Calculated properties

AgPTe (space group Pnma, No. 62) by r2SCAN meta-GGA => conventional cell volume (Z = 4) 313.4 Å³
NaAlTe2 (space group I4/mcm, No. 140) by HSE06 hybrid DFT => conventional cell volume (Z = 4) 466.4 Å³
ZrGeSiN4 (space group Imma) by r2SCAN meta-GGA => conventional cell volume 300.4 Å³, number of formula units Z 4, volume per atom 10.73 Å³
potassium nitrate (KNO3) (space group R32, No. 155) by PET-MAD-S 1.6 (machine-learned potential) => conventional cell volume (hexagonal axes) 256.7 Å³, number of atoms in the cell 15
ordered Cd0.8Zn0.2O (space group R-3m, No. 166) by DFT (PBEsol) => conventional cell volume (hexagonal axes, 30 atoms) 370.5 Å³
trirutile-type lithium hexafluorotitanate by SevenNet-l3i5 (machine-learned potential) => conventional cell volume (Z = 2) 201.9 Å³
Ba2ZnSeO6 (space group Fm-3m, No. 225) by HSE06 hybrid DFT => conventional cell volume (40 atoms) 505.0 Å³
RuNiSi (space group Pnma, No. 62) by vdW-DF-C09 => conventional cell volume 143.3 Å³, number of atoms in the cell 12, volume per atom 11.94 Å³
HfTi3MoC5 (space group R3m, No. 160) by OFR2 => conventional cell volume (hexagonal axes) 316.8 Å³, number of atoms in the cell 30, volume per atom 10.56 Å³
Y6NiGe2 (space group P-62m, No. 189) by r2SCAN meta-GGA => conventional cell volume (Z = 1) 226.0 Å³
W3VSi2C6 (space group P3m1, No. 156) by DFT (PBEsol) => conventional cell volume 139.4 Å³, number of formula units Z 1
TaOI2 (space group C2/m, No. 12) by r²SCAN+rVV10 => conventional cell volume (16 atoms) 423.5 Å³, volume per atom 26.47 Å³